When PdCu4As (space group F-43m) is calculated with GGA-PBEsol, the lowest zone-center optical phonon frequency (negative if imaginary) is -59.42 1/cm.